Computed values

We ran r2SCAN on Ca2LaAu2 (Pmmn, no. 59) and found that its electronic density of states N(E_F) with SO coupling is 0.78 per eV per atom.